We ran r2SCAN+U on CaNiP4O12 in C2/c and found that its highest phonon frequency is 1360 cm-1, its highest longitudinal phonon frequency at gamma is 1345 cm-1, its mean phonon frequency is 521 cm-1, its Debye temperature of the mean phonon frequency is 1000 K, its widest phonon gap is 114 cm-1 and its zero point energy is 96.9 meV/atom.